Simulation summary

| compound | space group | functional | mean separation ⟨d⟩ between tellurium and its 6 closest neighbors [angstrom] | mean separation ⟨d⟩ between selenium and its 6 closest neighbors [angstrom] |
|---|---|---|---|---|
| SbTe3Se2 | Pm | r²SCAN | 3.190 | 3.193 |